LDA run on rhombohedral KNa2Au3Sb2 (R-3m, #166) finished: unit cell volume (hexagonal axes) = 581.4 Å³, number of formula units Z = 3
PET-OMat-S+D3(BJ) (machine-learned potential) run on tetradymite-type Sb2SeTe2 finished: volume of the unit cell (hexagonal axes) = 450.7 Å³, number of formula units Z = 3
PBEsol run on monoclinic barium triselenide (BaSe3) (C2/m, #12) finished: unit cell volume = 225.9 Å³, number of formula units Z = 2, volume per atom = 28.23 Å³
r2SCAN+rVV10 run on hexagonal hydrogen chloride (HCl) (P6_3/m, #176) finished: volume of the unit cell (12 atoms) = 226.1 Å³
PBEsol run on orthorhombic MoWSi6C8 (Amm2, #38) finished: volume of the conventional unit cell (32 atoms) = 356.6 Å³, volume per atom = 11.14 Å³
r2SCAN run on tetragonal Ti2WIn (P4/mmm, #123) finished: volume of the conventional unit cell (Z = 1) = 69.60 Å³, volume per atom = 17.40 Å³
r2SCAN run on monoclinic ScMg2Au6 (C2/c, #15) finished: conventional cell volume (36 atoms) = 644.0 Å³
PBE run on La5Pb3 (P63/mcm) finished: unit-cell volume (Z = 2) = 568.3 Å³, volume per atom = 35.52 Å³
LDA run on NbAl4 (I4/m) finished: cell volume (10 atoms) = 156.6 Å³, volume per atom = 15.66 Å³
OFR2 run on tetragonal CsRbK2Se2 (P4mm, #99) finished: unit-cell volume (6 atoms) = 222.2 Å³, volume per atom = 37.03 Å³
HSE06 run on LiAg3Cu2P2S8 (C2) finished: unit cell volume = 634.2 Å³, number of atoms in the cell = 32
PET-OMat-S (machine-learned potential) run on In2Al3N5 (R-3m) finished: unit cell volume (hexagonal axes, 30 atoms) = 307.1 Å³
PBEsol run on orthorhombic PtNi2B (Cmcm, #63) finished: cell volume V = 165.3 Å³, number of atoms in the cell = 16
HSE06 run on tetragonal GeSi2C2Sn (I-4m2, #119) finished: conventional cell volume (12 atoms) = 184.2 Å³, volume per atom = 15.35 Å³
r2SCAN run on Ba2AuSb (Fm-3m) finished: conventional cell volume = 564.6 Å³, number of atoms in the cell = 16, volume per atom = 35.29 Å³
r2SCAN+D3(BJ) run on hexagonal tin dioxide (SnO2) (P6_322, #182) finished: cell volume = 284.6 Å³, number of formula units Z = 4
PBEsol run on SrIn2Bi (Pmmn) finished: cell volume V = 244.7 Å³, number of atoms in the cell = 8
r2SCAN+rVV10 run on tetragonal Na2FeSnS4 (I-4, #82) finished: cell volume V = 387.7 Å³, number of atoms in the cell = 16
r2SCAN run on hexagonal ScCo3Al6Si2 (P6/mmm, #191) finished: volume of the unit cell (Z = 1) = 166.6 Å³
rVV10 run on rhombohedral SnPbSeTe (R3m, #160) finished: volume of the conventional unit cell (hexagonal axes) = 384.8 Å³, number of formula units Z = 3
MACE-MPA-0 (machine-learned potential) run on cubic TiFeCo4 (F-43m, #216) finished: cell volume = 293.3 Å³, number of atoms in the cell = 24, volume per atom = 12.22 Å³
MACE-MPA-0 (machine-learned potential) run on tetragonal In4P2AsSb (P-4m2, #115) finished: unit-cell volume = 236.5 Å³, number of formula units Z = 1
PBEsol run on rhombohedral In2Ga3P5 (R3m, #160) finished: volume of the unit cell (hexagonal axes) = 664.9 Å³, number of formula units Z = 3
AM05 run on monoclinic AgBiO2 (C2/m, #12) finished: unit cell volume = 296.1 Å³, number of atoms in the cell = 16
HSE06 run on tetragonal Zr2FeNi9 (P4/mmm, #123) finished: unit cell volume = 147.2 Å³, number of atoms in the cell = 12
revTPSS run on cubic MnV2O4 finished: cell volume V = 603.1 Å³, number of atoms in the cell = 56
SevenNet-0 (machine-learned potential) run on trigonal Ba2SrZr2HfO9 (P-3m1, #164) finished: unit-cell volume (Z = 1) = 225.1 Å³
r2SCAN run on monoclinic Ni4Rh3Ir2 (C2/m, #12) finished: unit cell volume (Z = 2) = 229.1 Å³, volume per atom = 12.73 Å³
r2SCAN run on rhombohedral Sc3Hf5N8 (R-3m, #166) finished: unit cell volume (hexagonal axes, 48 atoms) = 551.0 Å³
r2SCAN run on monoclinic Pb3Sn2MgS6 (C2/m, #12) finished: volume of the unit cell = 594.7 Å³, number of atoms in the cell = 24
rVV10 run on C50H48N6O2 (P-1) finished: volume of the conventional unit cell (Z = 1) = 993.9 Å³, volume per atom = 9.377 Å³
PBEsol run on tetragonal Ga2Sn2Bi (I4/mmm, #139) finished: unit cell volume = 245.3 Å³, number of formula units Z = 2, volume per atom = 24.53 Å³